First-principles data

Crystal  Space group  Method  Result
B2 LaMg  -  r2SCAN  unit cell volume 63.04 Å³; number of atoms in the cell 2
YScRuAg  P4mm  PBEsol  volume of the unit cell 77.01 Å³; number of atoms in the cell 4
Tl2O  R-3m  LDA  volume of the conventional unit cell (hexagonal axes) 388.4 Å³; number of formula units Z 6
Ni2CuIn  P4/mmm  optB86b-vdW  cell volume 52.38 Å³; number of formula units Z 1